Simulation summary

With r²SCAN+U, quasi-harmonic to first order, at constant pressure, with the electrons' part, if any, we obtain for lithium orthovanadate (Li3VO4) (P-43m) a heat capacity at constant pressure at 300 K (r2SCAN+U) of 143.2 J/(mol K).